formula; space group; functional; total moment μ_tot [μB per formula unit]
tetragonal NaCmTiO₄; P4/nmm; r2SCAN; 0.00